Computed values

* Sr2TeCl2 in P-3m1: r2SCAN unit cell volume (Z = 1) 161.1 Å³
* Y2P in P-3m1: r²SCAN+rVV10 volume of the unit cell (Z = 1) 83.49 Å³, volume per atom 27.83 Å³
* potassium fluoroselenite in P2_1/m: OFR2 conventional cell volume (Z = 2) 177.3 Å³
* Cs4P2O7 in R3m: r2SCAN volume of the conventional unit cell (hexagonal axes, 39 atoms) 865.4 Å³
* GaNi2O4 in Imma: r²SCAN+U unit-cell volume (28 atoms) 281.7 Å³, volume per atom 10.06 Å³
* GaInB2N4 in Amm2: r2SCAN unit-cell volume (16 atoms) 148.3 Å³
* ZnCdTe2 in P-4m2: CHGNet 0.3.0 (machine-learned potential) volume of the conventional unit cell 131.2 Å³, number of formula units Z 1
* Ba2AlNbO6 in Fm-3m: r2SCAN conventional cell volume (Z = 4) 506.8 Å³, volume per atom 12.67 Å³
* InPd12Sc3 in P4/mmm: r2SCAN unit cell volume 252.3 Å³, number of atoms in the cell 16
* GaY3O in Cmcm: r2SCAN unit cell volume 421.4 Å³, number of formula units Z 4
* AuGaIn2O6 in P-1: r²SCAN0+SOC unit cell volume (Z = 1) 112.5 Å³
* BaCa2Sb2 in P-3m1: r²SCAN+rVV10 unit cell volume (5 atoms) 192.5 Å³
* CuZn2AlTe4 in I-42m: PBEsol cell volume 437.8 Å³, number of formula units Z 2
* Rb2CuInBr6 in R-3: r²SCAN+rVV10 conventional cell volume (hexagonal axes) 891.6 Å³, number of formula units Z 3
* ZrCo4Al5 in P4/mmm: r2SCAN cell volume V 127.1 Å³, number of formula units Z 1
* Cu2Si in R-3m: r²SCAN+rVV10 unit cell volume (hexagonal axes, Z = 6) 229.3 Å³
* Ga3Ir7 in C2/m: HSE06 cell volume 284.7 Å³, number of formula units Z 2, volume per atom 14.24 Å³
* Al6Ag3Ni in P-3m1: MACE-MPA-0 (machine-learned potential) cell volume V (Z = 2) 340.4 Å³, volume per atom 17.02 Å³
* In2Ni3Te2 in C2/m: PBEsol unit-cell volume 262.6 Å³, number of atoms in the cell 14
* anatase-type TaNO: optB88-vdW cell volume V 160.1 Å³, number of atoms in the cell 12, volume per atom 13.34 Å³
* CuMn2O4 in Imma: r²SCAN+U unit cell volume 294.0 Å³, number of atoms in the cell 28
* LaZrCo2Si2 in P-3m1: r2SCAN unit-cell volume (Z = 1) 106.1 Å³
* Bi2GaLa7N2 in I4/mmm: r²SCAN+rVV10 unit cell volume 673.9 Å³, number of formula units Z 2
* MgIrLi2 in F-43m: PET-MAD-S 1.6 (machine-learned potential) unit-cell volume 233.1 Å³, number of formula units Z 4
* HfSnGeSiO8 in Pmmm: PBE unit cell volume 131.3 Å³, number of atoms in the cell 12
* Ti8Al2N7 in R-3m: r2SCAN unit cell volume (hexagonal axes, Z = 3) 550.8 Å³, volume per atom 10.80 Å³
* calcium ferrate(IV) in R-3c: r²SCAN+U volume of the conventional unit cell (hexagonal axes) 321.6 Å³, number of atoms in the cell 30
* antifluorite K2Se in Fm-3m: r2SCAN cell volume V 453.4 Å³, number of atoms in the cell 12, volume per atom 37.78 Å³
* Be2Ca3Si2B12 in I4/mmm: r2SCAN cell volume 437.8 Å³, number of formula units Z 2
* AuK3Ge4 in Pmmn: r2SCAN cell volume V (16 atoms) 486.6 Å³
* MnZnO2 in P4_12_12: r²SCAN+U unit cell volume 209.9 Å³, number of formula units Z 4
* GaCuPt4 in C2/m: r2SCAN cell volume V (Z = 2) 172.4 Å³